DFT results

| compound | symmetry | case | method | result |
|---|---|---|---|---|
| MnCo2AuN | P4/mmm | - | DFT-r2SCAN | convex hull distance ΔE_hull 43 meV atom⁻¹; cohesive energy 4.37 eV/atom; total density of states (TDOS) at E_F 0.47 per eV per atom; bare electronic specific heat coefficient γ 5.60 mJ/(mol K²); D_calc 10.92 g/cc; spin-orbit-corrected formation energy per atom -0.201 eV/atom |
| tetragonal LaFe2C2 | I4/mmm | (001)-plane biaxial strain: +4.5% | PBEsol+DMFT | Sommerfeld constant 7.195 mJ/(mol K²) |
| Ti2Co7 | C2/m | - | PBEsol+DMFT | Sommerfeld constant 94.23 mJ/(mol K²) |
| tetragonal Y2PdGa | P4/mmm | - | DFT-r2SCAN | convex hull distance ΔE_hull 71 meV atom⁻¹; cohesive energy 4.57 eV/atom; total density of states (TDOS) at E_F 0.54 per eV per atom; bare electronic specific heat coefficient γ 5.12 mJ/(mol K²); D_calc 6.64 g/cc |
| orthorhombic CaMgB14 | Imma | - | DFT-r2SCAN | vibrational entropy S_vib at T = 50 K 2 J/(mol K); vibrational entropy S_vib at T = 100 K 13 J/(mol K); vibrational entropy S_vib at T = 200 K 58 J/(mol K); vibrational entropy S_vib at T = 298 K 120 J/(mol K); vibrational entropy S_vib at T = 600 K 306 J/(mol K); vibrational entropy S_vib at T = 1000 K 485 J/(mol K) |
| hexagonal GdTiO3 | P63/mmc | - | PBEsol+DMFT | Sommerfeld constant 25.410 mJ/(mol K²) |
| rhombohedral AuRhS2 | R-3m | - | DFT-PBEsol | 298.15 K entropy 120.04 J/(mol K) |
| orthorhombic Sc2FeGe2 | Pbam | - | DFT-r2SCAN | convex hull distance ΔE_hull 74 meV atom⁻¹; cohesive energy 4.74 eV/atom; total density of states (TDOS) at E_F 0.45 per eV per atom; bare electronic specific heat coefficient γ 5.25 mJ/(mol K²); D_calc 5.55 g/cc |
| orthorhombic ordered Mg0.5Hg0.5S | Pmc21 | - | DFT-r2SCAN | C_V at 50 K 15.4 J/(mol K); C_V at 100 K 27.4 J/(mol K); C_V at 200 K 40.8 J/(mol K); C_V at 298 K 45.4 J/(mol K); C_V at 600 K 48.6 J/(mol K); C_V at 1000 K 49.4 J/(mol K) |
| monoclinic Ge2O(BO3)2 | Cm | - | r2SCAN, harmonic, at constant volume | constant-volume heat capacity at 298 K (r2SCAN, harmonic approximation) 166 J/(mol K) |
| monoclinic Ag2TeO3 | P21/c | - | DFT-r2SCAN | C_V at 50 K 55.2 J/(mol K); C_V at 100 K 86.4 J/(mol K); C_V at 200 K 115.2 J/(mol K); C_V at 298 K 129.0 J/(mol K); C_V at 600 K 143.4 J/(mol K); C_V at 1000 K 147.0 J/(mol K) |
| Ca9In4 | I4/m | - | DFT-r2SCAN | convex hull distance ΔE_hull 21 meV atom⁻¹; cohesive energy 2.61 eV/atom; total density of states (TDOS) at E_F 0.80 per eV per atom; bare electronic specific heat coefficient γ 24.4 mJ/(mol K²); D_calc 3.17 g/cc |
| AuSn with 3/10 substitution of Au atoms by Co | - | - | DFT-r2SCAN | volume change relative to the constituent elements -3.47 %; Δ_fH -0.124 eV/atom; reaction energy for formation from competing phases 0.029 eV/atom |
| orthorhombic Sc2Co3Ge5 | Cmc21 | - | DFT-r2SCAN | convex hull distance ΔE_hull 22 meV atom⁻¹; cohesive energy 4.59 eV/atom; total density of states (TDOS) at E_F 0.45 per eV per atom; bare electronic specific heat coefficient γ 10.6 mJ/(mol K²); D_calc 7.09 g/cc |
| monoclinic Ca3Rh2Ga4 | C2/m | - | DFT-r2SCAN | convex hull distance ΔE_hull 48 meV atom⁻¹; cohesive energy 3.83 eV/atom; total density of states (TDOS) at E_F 0.48 per eV per atom; bare electronic specific heat coefficient γ 10.26 mJ/(mol K²); D_calc 5.31 g/cc |
| cubic NiIn2 | Fm-3m | - | PBEsol+DMFT | Sommerfeld constant 3.486 mJ/(mol K²) |